Calculated properties

Si3Ge2Sn (P3m1) by PET-MAD-S 1.6 (machine-learned potential) => conventional cell volume (Z = 1) 139.1 Å³
NaLiTa$_2$S$_4$ (P$\bar{3}$m1) by PET-OMAD-S (machine-learned potential) => volume of the conventional unit cell 130.6 Å³, number of formula units Z 1
Ti$_3$Pd$_2$Sn$_3$ (P$\bar{6}$2m) by r2SCAN => conventional cell volume (8 atoms) 146.7 Å³
TiRh4SnBi2 (I4/mmm) by r2SCAN => volume of the conventional unit cell (Z = 2) 286.2 Å³
MoZr2C2N (P3m1) by r2SCAN => unit-cell volume (Z = 1) 71.27 Å³
Pd$_5$In (P$\bar{6}$2m) by r2SCAN => unit cell volume 93.72 Å³, number of atoms in the cell 6
Si$_5$CGe$_4$ (I$\bar{4}$) by GFN1-xTB (tight binding) => conventional cell volume 398.9 Å³, number of atoms in the cell 20
ZnCr$_4$TeS$_7$ (R3m) by r2SCAN => volume of the conventional unit cell (hexagonal axes) 737.9 Å³, number of atoms in the cell 39